Calculated properties

Within r2SCAN+rVV10, ZnAl2Te4 (Fd-3m) is found to have a volume of 27 Å³/atom. tetragonal Mn2Ni9As (P4/mmm) was studied in r2SCAN meta-GGA, where its mean Bader basin volume (Mn) equals 10.1 Å³, its mean Bader basin volume (Ni) equals 11.1 Å³ and its mean Bader basin volume (As) equals 14.1 Å³. Within r2SCAN meta-GGA, the (001) surface of Sr2Rh4Sn3Sb (P-4m2) (ending in half a plane of Sr over Sn) is found to have a work function of 2.5 eV. Within HSE06 with spin–orbit coupling, orthorhombic Na2YbCdSb2 (Pmc21) is found to have a undoped carriers of each sign (600 K) of 7.4e+16 per cm³ and a undoped carriers of each sign (900 K) of 1.8e+18 per cm³. Within r2SCAN+U and PBEsol+U, monoclinic CeVO3 (P21/c) is found to have a strongest infrared line of 546 cm-1, a strongest infrared line's intensity of 569 km/mol, a total infrared intensity of 5306 km/mol and a highest polar longitudinal frequency of 649 cm-1. Within r2SCAN meta-GGA, TiNbAuGa (Pmmm) is found to have an electrons per atom (filled shells, Ga 4s) of 1.2, a band centre from the Fermi level (filled shells, Ga 4s) of -7.03 eV, an electrons per atom (filled shells, Ga 4p) of 2.5 and a band centre from the Fermi level (filled shells, Ga 4p) of -3.23 eV. hexagonal InBiO2 (P63/mmc) was studied in r2SCAN meta-GGA, where its lowest optical phonon at the zone centre (negative if imaginary) equals 35.70 cm⁻¹. tetragonal CuIn2AsS2 (I-4m2) was studied in r2SCAN meta-GGA, where its field gradient Vzz (S) equals 6.31 ×10²¹ V/m², its field gradient's asymmetry (S) equals 0.82, its quadrupole coupling size (S) equals 10.6 MHz and its highest NQR line (S) equals 5.86 MHz. Within AM05, monoclinic WAl4 (Cm) is found to have a volume of 16 Å³/atom. anti-ThCr2Si2-type Gd2BiO2(001) on an orthorhombic Sb2Se3(100) substrate was studied in r2SCAN+rVV10 (remark: this method failed a lab check: work of separation), where its work of separation equals 2.24 J/m². tetragonal SnNbMoO6 (P42nm) was studied in r2SCAN+U and HSE06, where its highest polar longitudinal frequency equals 768 cm-1. Within r2SCAN meta-GGA, Au3Zn5 (C2/m) is found to have a resistivity times mean free path along worst axis of 22.5 ×10⁻¹⁶ Ω m². rhombohedral Fe3Sn2 (R-3m) was studied in MS0, where its calculated band gap equals 0.0 eV. Within r2SCAN+rVV10, triclinic C9H18CoN3OS2 (P-1) is found to have an electrons per atom (filled shells, C 2p) of 2.9, a band centre from the valence band top (filled shells, C 2p) of -6.44 eV, an electrons per atom (filled shells, O 2p) of 3.9, a band centre from the valence band top (filled shells, O 2p) of -6.06 eV, an electrons per atom (filled shells, S 3p) of 4.5 and a band centre from the valence band top (filled shells, S 3p) of -2.32 eV. fcc Co (spin-unpolarized) was studied in r2SCAN meta-GGA, where its formation energy equals 0.5 eV/atom. In the lab, Co (face-centered cubic, Fm-3m) shows a formation enthalpy of 0.11 kcal/mol (298 K, relative to hexagonal Co). monoclinic Ag3CrF7 (Cm) was studied in r2SCAN+U, where its elastic constant (C11) equals 78.9 GPa, its elastic constant (C12) equals 59.9 GPa, its elastic constant (C13) equals 48.4 GPa, its elastic constant (C22) equals 87.7 GPa, its elastic constant (C23) equals 49.4 GPa and its elastic constant (C33) equals 74.3 GPa. Within r2SCAN+rVV10, amorphous Si50Na35Li15 oxide (remark: a learned potential made the glass) is found to have a harmonic heat capacity (500 K) of 1.08 J/(g K) and a harmonic heat capacity (600 K) of 1.14 J/(g K). a cubic CdTe(110)/chalcopyrite ZnSnSb2(110) junction was studied in r2SCAN+rVV10 with HSE06 band edges, where its valence offset (film less substrate) equals -0.781 eV and its conduction offset (film less substrate) equals 0.148 eV. cubic Rb2O(111) on a monoclinic Y2S3(10-1) substrate was studied in r2SCAN+rVV10, where its work of separation equals 1.03 J/m², its shortest distance across equals 2.00 Å and its interface dipole equals -2.08 eV. The (110) surface plane of orthorhombic ZnSe2O5 (Pbcn) (top layer O, then Zn, from the bulk band edges) was studied in HSE06 hybrid DFT, where its surface electron affinity equals 3.1 eV. Within MACE-MPA-0 (machine-learned potential), SrAuZn2Ga (I4mm) is found to have a lowest optical phonon at the zone centre (negative if imaginary) of 51.65 cm⁻¹. A neutral oxygen vacancy (VO) in orthorhombic Ca2Ga2O5 (Ima2) (Wyckoff 8c, x = 0.14, y = 0.07, z = 0.46, oxygen-rich) was studied in r2SCAN meta-GGA, where its formation energy equals 4.5 eV. MnC6O2N6H8 (C2/m) was studied in HSE06 hybrid DFT, where its electronic permittivity equals 2.53, its refractive index equals 1.59, its birefringence equals 0.320, its reflectance below the gap equals 0.052 and its electronic polarisability equals 20.3 Å³ per formula unit. Within r2SCAN meta-GGA, orthorhombic Dy3ReO7 (C2221) is found to have a field gradient Vzz (Re) of -14.9 ×10²¹ V/m², a field gradient's asymmetry (Re) of 0.88, a quadrupole coupling size (Re) of 697 MHz and a highest NQR line (Re) of 188 MHz.